At the r²SCAN level, orthorhombic CaPtGe₂ in Cmcm shows a compression modulus of 98 GPa.

At the r²SCAN level, tetragonal Sc₄SiSe₃ in I4/mmm shows a compression modulus of 85 GPa.

According to r²SCAN, tetragonal SrIr₂GaSi in I4mm has a compression modulus of 106 GPa.

At the r²SCAN level, rhombohedral Hf₃Zr₃PtNi in R3 shows a compression modulus of 131 GPa.

According to r²SCAN, SrAu2GaAl in P4/nmm has a compression modulus of 78 GPa.

According to PET-OMat-S (machine-learned potential), tetragonal SrCuBi in I4₁md has a compression modulus of 39 GPa.

At the r²SCAN level, beta-K2SO4-type Ba₂SiO₄ shows a compression modulus of 80 GPa.

At the r²SCAN level, orthorhombic Ca₂Ni₂Ga in Immm shows a compression modulus of 59 GPa.